Simulation summary

Compound	Symmetry	System	Functional	Remark	Result
FeNiP4	P2/m	-	r²SCAN	-	DOS at the Fermi level 0.14 per eV per atom
NaRu3O8	P-3m1	-	r²SCAN	the magnetic order is undecided	largest local moment 1.20 Bohr magnetons; magnetization 0.00 T; energy gain of the FM state over the most stable alternative spin configuration -1 meV per magnetic atom
ScHfIrCo	F-43m	+2% biaxial strain in the (110) plane, other dimensions held	vdW-DF	-	theoretical energy gap 0.00 eV
LaO₂	#12	-	BEEF-vdW	-	mean atomic volume 15.9 Å³/atom
ordered Mg₀.₈Hg₀.₂S	#160	hydrogen at an interstitial site (Hᵢ), under the most favorable growth conditions for the defect	r2SCAN with HSE06 band edges	-	E_form at the VBM (q = +1) 0.07 eV; E_form at the VBM (q = -1) 3.29 eV
Au₈Ga₂Ge	#12	-	r²SCAN	-	magnitude of the Ge quadrupole coupling constant 39.4 MHz; highest-frequency Ge NQR line 6.56 MHz
Li₃RhH₄	#63	-	r²SCAN	-	elastic modulus c11 68.6 GPa; elastic modulus c12 29.3 GPa; elastic modulus c13 22.6 GPa; elastic modulus c22 90.5 GPa; elastic modulus c23 9.2 GPa; elastic modulus c33 93.9 GPa
CsNaVCl₆	#5	-	r2SCAN+U+rVV10	-	valence band effective density of states N_v at room temperature 1.6e+20 per cm³; ΔE to next VB (same spin) 0.41 eV; energy distance to the opposite-spin VBM 0.48 eV
Ba₆AuScHf₄O₁₈	#71	-	r²SCAN	-	magnetic moment 0.00 μB/atom
Zn₂MnF₆	#146	-	r2SCAN+U	-	mean atoms-in-molecules (AIM) basin volume for Zn 8.8 Å3; mean atoms-in-molecules (AIM) basin volume for Mn 10.2 Å3; mean atoms-in-molecules (AIM) basin volume for F 14.5 Å3
BaCo2V2O8	R-3	-	r2SCAN+U	-	O 2p electron count per atom (filled states) 5.0; barycentre of the filled part of the O 2p band referenced to the valence band edge E_v -3.09 eV
Cs₃ClF₆	#71	-	r²SCAN	-	mean atoms-in-molecules (AIM) basin volume for Cs 35.7 Å3; mean atoms-in-molecules (AIM) basin volume for Cl 16.6 Å3; mean atoms-in-molecules (AIM) basin volume for F 16.7 Å3
Sc12Ni5In	Immm	-	r²SCAN	-	enthalpy of formation -0.37 eV per atom
Pd₂Ge₃	#62	-	r²SCAN	-	ε″ (interband, 3 eV) 18; ε″ (interband, 5 eV) 8.3
Pd₂SnP	#62	-	r²SCAN	-	plasma energy 4.09 eV; root-mean-square Fermi velocity 6.52 ×10⁵ m/s; λ × ρ_0 20.0 ×10⁻¹⁶ Ω m²; minimum plasma frequency 2.76 eV; Drude plasma energy (maximum over directions) 5.36 eV; resistivity × MFP along the best axis 12.3 ×10⁻¹⁶ Ω m²
ZrZn₂Ge	#139	-	HSEsol	-	theoretical energy gap 0.00 eV
AgRhSe₂	#194	-	HSE06	-	theoretical minimum direct band gap 1.45 eV; theoretical E_g (with SOC) 0.78 eV
CsZn4As3	P4/mmm	-	r2SCAN shifted to the HSE06 gap	-	n_∞ 3.16; ε_∞ 9.98; index of refraction at 589 nm 3.71; optical birefringence (λ → ∞) 0.147; Δn at 589 nm 0.260; photon energy at which the direct absorption coefficient reaches 1 μm⁻¹ 1.77 eV
Ni4N	Pm-3m	+2.4% biaxial strain in the (001) plane, other dimensions held	PBEsol	-	wavenumber of the lowest-lying optical phonon at the Brillouin zone centre (negative if imaginary) 117.6 cm⁻¹
ordered Sr₀.₈Ca₀.₂FeO₃	#83	-	r2SCAN+U	-	magnetic moment 0.80 μB/atom
Na₃Pu₃TaS₈	#166	-	r²SCAN	-	magnetic moment at the Pu site 4.79 Bohr magnetons; magnetic moment at the Ta site 0.40 Bohr magnetons
SrMgGe	#62	-	r²SCAN	-	mean atomic volume 25.8 Å³/atom
C9H5F3Hg	P212121	-	r2SCAN+rVV10	-	E_hull 409 meV/atom; cohesive energy 4.88 eV per atom; ρ 2.92 g/cm³; ΔH_f (incl. SOC) -0.189 eV per atom
CaCu2O2	I41/amd	-	r²SCAN	-	hole effective mass (harmonic mean over directions) 0.621 m0